Simulation summary

formula & symmetry & case & theory & remark & result \\
\hline
Ti$_{8}$Fe$_{6}$IrPt & I4/mmm & -3% biaxial strain parallel to (110), zero out-of-plane strain & DFT (r2SCAN) & doubtful & strain energy per atom 39.53 meV per atom \\
IrCo$_{3}$Ni & Imm2 & +2% biaxial strain parallel to (010), zero out-of-plane strain & PET-OMat-S (machine-learned potential) & - & strain energy per atom 11.29 meV per atom; mean in-plane stress σ$_{∥}$ (positive = tensile) 7.623 GPa \\
Na$_{2}$LiRhCl$_{6}$ & R3 & ε_[0001] = -0.8%, uniaxial & vdW-DF & - & strain energy per atom 0.104 meV per atom; σ (uniaxial, tension positive) -0.169 GPa \\
COS & R3m & +2% biaxial strain in the (10-10) plane, other dimensions held & rVV10 & - & strain energy per atom 1.175 meV per atom; mean in-plane stress σ$_{∥}$ (positive = tensile) 0.424 GPa \\